Formula	Space group	Method	Frequency of the lowest Γ-point optical mode (negative values denote imaginary frequencies) [cm⁻¹]
Ta2B (ditantalum boride)	#164	PET-OMat-S (machine-learned potential)	137.7